Calculated properties

LuOF (lutetium oxyfluoride) (R3̄m); r2SCAN; magnetic moment 0.00 μB/formula unit
N₃Pa₂Zr (Immm); r2SCAN; magnetic moment 0.00 μB/formula unit
CoCu₂O₄Rh (P3̄m1); r2SCAN; magnetic moment 0.00 μB/formula unit
CoCrLi₂O₄ (Imma); r²SCANh; magnetic moment 0.00 μB/formula unit
N₈Ti₄V₃ (R3̄m); r2SCAN; magnetic moment 0.00 μB/formula unit
Ω-MoU₂; PBE; magnetic moment 0.00 μB/formula unit
YTeSe (Immm); r²SCAN+rVV10; magnetic moment 0.00 μB/formula unit
Ni₄O₈Sr (C2/m); r²SCAN+U (remark: the magnetic order is undecided); magnetic moment 2.00 μB/formula unit
RbBH₄ (rubidium borohydride) (P4₂/nmc); r2SCAN; magnetic moment 0.00 μB/formula unit
delafossite AgCoO2 (R-3m); r²SCAN+U; magnetic moment 0.00 μB/formula unit
CrMoCl6 (Fdd2); PBE; magnetic moment 6.0 μB/formula unit
CoTi (Pm3̄m); PBEsol (remark: doubtful); magnetic moment 0.68 μB/formula unit